First-principles data

Formula, Symmetry, Case, Theory, Remark, Result
monoclinic V₂WO₈, #8, -, r2SCAN, signs depend on the cell's orientation, piezoelectric stress coefficient (e11) 0.04 C/m²; piezoelectric stress coefficient (e12) -0.14 C/m²; piezoelectric stress coefficient (e13) -0.05 C/m²; piezoelectric stress coefficient (e15) -0.26 C/m²; piezoelectric stress coefficient (e24) -2.34 C/m²; piezoelectric stress coefficient (e26) -0.02 C/m²
orthorhombic CGe₂Si₅, #25, -, HSE06, -, lowest optical phonon at the zone centre (negative if imaginary) 88.37 cm⁻¹
trigonal NiTiWO₆, #163, -, r2SCAN+U, -, quadrupole coupling size (O) 2.12 MHz; highest NQR line (O) 0.592 MHz
orthorhombic KVO₂(SO₄), #19, -, r2SCAN, -, highest polar longitudinal frequency 1296 cm-1
TiPd4Sn, C2/m, -, r2SCAN, -, calculated band gap 0.00 eV
monoclinic Sc₃CoRh₂Pt₆, #12, -, PBEsol+DMFT, -, largest lasting moment of a d shell in the paramagnet 1.711 μB; largest instantaneous moment of a d shell 1.912 μB
TeSe, P1, -, r2SCAN, -, band gap's slope at 300 K (by vibrations at a fixed lattice) -0.32 meV/K; band gap's zero point shift (by vibrations at a fixed lattice) -33 meV; band gap's shift at 300 K (by vibrations at a fixed lattice) -108 meV
monoclinic Cu₂CdSnSe₃S, #8, "Hᵢ center, in the growth that favours it most", r2SCAN with HSE06 band edges, -, formation energy with Fermi level in mid gap 1.26 eV
trigonal Zn₄CoO₅, #156, -, r2SCAN+U, -, energy above hull 2 meV/atom; density 5.61 g/cm³
Pna21 BeSiN2(100) on C2/c Ta2O5(100), -, -, r2SCAN+rVV10 with HSE06 band edges, -, valence offset (film less substrate) 1.14 eV; conduction offset (film less substrate) 2.95 eV
monoclinic Tl₂CdUS₄, #10, -, r2SCAN+rVV10, -, electron mass (at 4° from [10−1]) 0.85 m_e; electron mass (along b) 2.9 m_e; electron mass (at 5° from [101]) 8.7 m_e
Y2CuAl3, Cm, "(010) surface, 8.9 Å film", r2SCAN, doubtful, density of states within about 0.2 eV of the Fermi level 0.599 states/eV per atom
tetragonal MoIr₂Al(110) surface, #123, 8.0 Å film, HSE06, -, calculated band gap 0.00 eV
rhombohedral Ba₃Sc₄O₉, #166, -, r2SCAN, -, gap slope with pressure 23.8 meV/GPa; calculated gap slope with log volume -3.12 eV; hydrostatic bulk modulus 131 GPa
1L HfS₂ on an Al(100) electrode, -, -, r2SCAN+rVV10, -, unrelaxed work of separation 0.407 J/m²; spacing 2.963 Å; work function of the contact 4.378 eV; change of vacuum level on adding the sheet 0.755 eV
tetragonal AgIn₃P₂Te₂, #115, -, r2SCAN+rVV10, -, bulk over shear modulus 2.80; longitudinal sound speed 3.89 km/s; transverse sound speed 1.91 km/s; mean sound speed 2.15 km/s; Debye temperature 208 K; minimum lattice thermal conductivity 0.45 W/(m K)
orthorhombic Ho₃TaO₇, #20, -, "r2SCAN, of the electrons alone, at long wavelengths", -, birefringence 0.044; refractive index 2.051
orthorhombic CrCoSi, #62, -, r2SCAN, -, mean field temperature 1190 K; Curie Weiss temperature -1160 K; magnon bandwidth 305 meV; fastest magnon speed 71 km/s
monoclinic K₂Bi₂SnS₆, #12, -, r2SCAN+rVV10, -, energy above hull 14 meV/atom; cohesive energy 3.44 eV/atom; density 4.39 g/cm³; formation energy with spin-orbit coupling -0.755 eV/atom
SrErCuS3, Cmcm, -, r2SCAN, -, hole mass (along a) 0.56 m_e; hole mass (along c) 1.4 m_e; hole mass (along b) 2.5 m_e
orthorhombic WRh₂Pd, #59, -, r2SCAN, -, interband ε2 (3 eV) 35; interband ε2 (5 eV) 9.7
monoclinic C₃H₈CaNO₇P, #4, -, r2SCAN+rVV10, -, elastic constant (C46) -4.7 GPa
hexagonal ordered Mg₀.₇₅Cd₀.₂₅B₂, #191, -, MACE-MPA-0 (machine-learned potential), -, volume 9.8 Å³ per atom
Zn4Se3S, P-43m, interstitial Se, HSE06, -, transition level above valence band (+2/+1) 0.17 eV; transition level below conduction band (+2/+1) 2.41 eV; transition level above valence band (+1/0) 0.52 eV; transition level below conduction band (+1/0) 2.06 eV